DFT results

| compound | symmetry | method | median phonon energy weighted by contribution to the resistivity at 77 K [meV] |
|---|---|---|---|
| BaPt2 | Fd-3m | r2SCAN | 9.7 |